1. sodalite-type Ca4Al6O12Te: r2SCAN K0 93 GPa